Computed values

We ran HSE06 hybrid DFT on Al on Mg's site in MgSeO4 (Cmcm) (remark: further charges may be stable) and found that its (1+/1−) defect level above the top of the valence band is 4.30 eV and its (1+/1−) defect level below the bottom of the conduction band is 1.04 eV.

When Rb2TcI4Br2 (I4/mmm) is calculated with r2SCAN+rVV10, the spacing between the uppermost valence band and the next one of like spin is 0.24 eV.

We ran r2SCAN meta-GGA on YMg6Zn6 (No. 71) and found that its C44 is 40.2 GPa, its C55 is 47.6 GPa and its C66 is 47.7 GPa.

We ran DFT-LDA on MgMoSe4 (No. 13) and found that its ΔHf is -0.46 eV atom⁻¹.

When P-3m1 TiS2(0001) on P-4m2 AlInP2(100) [zincblende (110)] is calculated with r2SCAN+rVV10, the separation work is 0.32 J/m², the shortest nearest-neighbor distance across the interface is 2.14 angstrom and the interface dipole potential is 1.22 eV.

We ran r2SCAN meta-GGA on Li6Gd(BO3)3 (P21/c) and found that its average Bader charge of Li is 0.90 e, its average Bader charge of Gd is 2.21 e, its average Bader charge of B is 2.40 e and its average Bader charge of O is -1.65 e.

When CaCr6S8 (No. 148) is calculated with r2SCAN meta-GGA, the minimum Cr–S interatomic distance is 2.33 angstrom and the minimum Ca–S interatomic distance is 2.77 angstrom.

When Ba2Pd3As3 (Immm) is calculated with GGA-PBEsol, the density of states within about 0.4 eV of the Fermi energy is 0.376 states/eV per atom.